Calculated properties

When La2CuGe2 in C2/m is calculated with r2SCAN meta-GGA, the states at the Fermi level is 0.23 per eV per atom.